First-principles data

| formula | space group | method | unit cell volume [Å³] | number of atoms in the cell | volume per atom [Å³] |
|---|---|---|---|---|---|
| Fe9Mn3C4 | P1 | r²SCAN | 158.9 | 16 | 9.930 |